At the r²SCAN level, rhombohedral VFe₄AlSi₂ (space group R3m) (-2.4% uniaxial strain along [0001], other dimensions held) shows an average nearest-neighbor distance of 2.315 Å, a min. Fe–1NN distance of 2.269 Å and a longest Fe–X distance (X = first-shell neighbor) of 2.809 Å. At the r²SCAN level, the orthorhombic AgPSe (010) surface (space group Pnma) (top layer AgPSe, then AgPSe) shows a shift of the outer Ag atoms toward the vacuum, relative to the slab midplane of -0.61 Å, a shift of the outer P atoms toward the vacuum, relative to the slab midplane of -0.22 Å and a shift of the outer Se atoms toward the vacuum, relative to the slab midplane of 0.14 Å. At the r²SCAN+D3(BJ) level, triclinic C₆H₈Tl₂O₄ (space group P-1) (remark: doubtful) shows a hole effective mass (harmonic mean over directions) of 2.095 m_0. According to r²SCAN+rVV10, tetragonal LaMgSb₂ (space group P4/nmm) has an imaginary part of the dielectric constant due to interband transitions at 0.5 eV of 23, an imaginary part of the dielectric constant due to interband transitions at 0.75 eV of 22, an imaginary part of the dielectric constant due to interband transitions at 1 eV of 22, an imaginary part of the dielectric constant due to interband transitions at 1.25 eV of 19, an imaginary part of the dielectric constant due to interband transitions at 1.5 eV of 9.7 and an imaginary part of the dielectric constant due to interband transitions at 2 eV of 7.9. At the r²SCAN level, monoclinic copper oxyselenite shows a me*[010] of 3.2 m_0, an electron effective mass me* at 4° from a of 4.5 m_0 and an electron effective mass at 4° from c* of 18 m_0. At the GGA-PBEsol level, rhombohedral Be₂Cd₃S₃Se₂ (space group R3m) shows a ΔHf of -0.61 eV atom⁻¹. At the r²SCAN level, trigonal Zr₃NbAl₂ (space group P-3m1) shows a Drude plasma energy ħΩ_p of 2.96 eV, an rms electron group velocity at EF of 3.02 ×10⁵ m/s, a λ × ρ0 of 18.0 ×10⁻¹⁶ Ω m², a plasma frequency along the direction where it is lowest of 2.60 eV, a plasma frequency along the direction where it is highest of 3.57 eV and an electrical resistivity times electron mean free path (ρ·λ) for transport along the best axis of 12.7 ×10⁻¹⁶ Ω m². According to r²SCAN+rVV10, a film of ZnTe(110) on CuInSe₂(110) has a reversible work per unit area to separate the interface into two free surfaces of 0.97 J/m², a min. cross-interface atomic distance of 2.42 Å and a dipole at the interface of -0.16 eV. At the r²SCAN+rVV10 with HSE06 band edges level, W on the Nb site in cubic Au₃NbTe₄ (space group P-43m) shows an unpaired-electron count n_unp at a net charge of +1 of 0.00 and an unpaired-electron count n_unp at a net charge of 0 of 1. At the r²SCAN level, monoclinic CaAsO₂Cl (space group P2₁/m) shows an E_above_hull of 33 meV/atom, a cohesive energy of the solid of 4.56 eV atom⁻¹ and a mass per unit volume of 3.38 g/cm3. According to GGA-PBEsol, tetragonal HfSnO₄ (space group P4/nmm) has a hole effective mass (harmonic mean over directions) of 0.942 m_0. According to r²SCAN, cubic scandium fluoride (ScF₃) (space group Pm-3m) has a ΔHf of -4.27 eV atom⁻¹. Experiment gives ScF3 (Pm-3m) a formation enthalpy of -1629.2 kJ/mol (298 K).